Fe6PtPd in Cm by r²SCAN → unit cell volume 627.1 Å³, number of atoms in the cell 48
Hf2MnFeRu4 in No. 139 by HSE06 → unit cell volume 243.5 Å³, number of atoms in the cell 16
CaRhH3 in No. 194 by r²SCAN → unit-cell volume (30 atoms) 302.7 Å³
Ca2MgCoS4 in No. 25 by GGA-PBEsol → cell volume 155.2 Å³, number of atoms in the cell 8, volume per atom 19.40 Å³
K4Fe3GaO8 in No. 9 by r2SCAN+U → unit cell volume (64 atoms) 970.9 Å³, volume per atom 15.17 Å³
InAlP2 in No. 160 by r²SCAN → unit-cell volume (hexagonal axes, 24 atoms) 553.4 Å³, volume per atom 23.06 Å³
SrHfSi2O7 in No. 63 by r²SCAN → volume of the conventional unit cell (Z = 4) 569.5 Å³, volume per atom 12.94 Å³
HfIrZn in No. 63 by r²SCAN → unit cell volume (12 atoms) 200.6 Å³